Crystal, Symmetry, Functional, Remark, Result
Mg2PbSiP4, I-4, r2SCAN meta-GGA, -, unit cell volume 375.7 Å³; number of atoms in the cell 16; volume per atom 23.48 Å³
FrBa2Co2F9, R3m, r2SCAN+U, -, unit cell volume (hexagonal axes) 652.7 Å³; number of formula units Z 3
MgZnO2, P3m1, HSE06 hybrid DFT, -, unit cell volume 47.48 Å³; number of atoms in the cell 4
TiSiC2, R3m, rSCAN, -, "unit cell volume (hexagonal axes, 12 atoms) 140.2 Å³"
zinc metal (Zn), P6/mmm, r2SCAN+rVV10, -, unit cell volume (1 atom) 16.52 Å³
ZnSiN2, P-6m2, DFT (PBEsol), -, unit cell volume (Z = 1) 40.08 Å³
BaHfAs₂O₈, P3̄m1, DFT (PBEsol), -, unit cell volume (Z = 1) 193.1 Å³
UNiSn, F4̄3m, r2SCAN meta-GGA, -, unit cell volume (Z = 4) 262.8 Å³
Sr₁₂MgAg₅, Immm, r2SCAN meta-GGA, -, unit cell volume 1418 Å³; number of formula units Z 2
Pb11MgSn4Te16, Cm, HSEsol, -, unit cell volume (64 atoms) 2075 Å³
PbZrO3, R-3c, MACE-MPA-0+D3(BJ) (machine-learned potential), -, unit cell volume (hexagonal axes) 431.6 Å³; number of formula units Z 6; volume per atom 14.39 Å³
Pu₂O(AsO₄)₂, C222₁, r2SCAN+U, -, unit cell volume (Z = 4) 854.4 Å³
tetragonal rutile vanadium(IV) oxide, -, SevenNet-0 (machine-learned potential), doubtful: it relaxed to a cell whose proportions differ from the given one's by over 8%, unit cell volume 61.89 Å³; number of atoms in the cell 6
MgCd₂Hg₃Te₆, P3m1, r2SCAN meta-GGA, -, unit cell volume 421.7 Å³; number of atoms in the cell 12
Ga7BN8, Pm, PET-OMAD-S (machine-learned potential), -, unit cell volume (16 atoms) 168.8 Å³
CaCd2P2, C2/m, DFT (PBEsol), -, unit cell volume 217.0 Å³; number of atoms in the cell 10
Na2SnZrSe4, P2/m, AM05, -, unit cell volume (Z = 1) 196.7 Å³
Au₃In, Pmmn, r2SCAN meta-GGA, -, unit cell volume (8 atoms) 147.2 Å³
Sc₅Fe, P1̄, r2SCAN meta-GGA, -, unit cell volume 129.7 Å³; number of formula units Z 1; volume per atom 21.62 Å³
LaIrZn, P6̄2m, r2SCAN meta-GGA, -, unit cell volume 187.6 Å³; number of formula units Z 3
Sr₂Sn, Fm3̄m, WC, -, unit cell volume (12 atoms) 497.9 Å³
HfTaCN, R3m, DFT (PBEsol), -, unit cell volume (hexagonal axes) 134.7 Å³; number of formula units Z 3
LaPbBi2, P4/mmm, DFT (PBEsol), -, unit cell volume 119.3 Å³; number of atoms in the cell 4; volume per atom 29.82 Å³
WIr₂, Cmcm, r2SCAN meta-GGA, -, unit cell volume (Z = 4) 175.3 Å³; volume per atom 14.61 Å³
Sb₃S₃O, P6₃/m, DFT (PBEsol), -, unit cell volume (14 atoms) 327.1 Å³
HfTi₃O₈, P4̄m2, GFN1-xTB (tight binding), -, unit cell volume 129.9 Å³; number of formula units Z 1
Ta₂AsP, Imm2, DFT (PBE), -, unit cell volume (8 atoms) 134.0 Å³
Ti₂RuMoC₄, P2/m, PET-MAD-S 1.6 (machine-learned potential), -, unit cell volume 80.44 Å³; number of formula units Z 1
silver(I) nitrate (AgNO₃), R3̄c, HSEsol, -, "unit cell volume (hexagonal axes, Z = 6) 390.0 Å³; volume per atom 13.00 Å³"
Bi₃SbSe₂Te₄, Pm, PBEsol+D3(BJ), -, unit cell volume (Z = 1) 296.0 Å³
Ag₃NbSeTe₃, R3m, HSE06 hybrid DFT, -, unit cell volume (hexagonal axes) 795.3 Å³; number of atoms in the cell 24; volume per atom 33.14 Å³
Rh₄Zn₃Sn, I4/mmm, r2SCAN meta-GGA, -, unit cell volume 225.3 Å³; number of formula units Z 2; volume per atom 14.08 Å³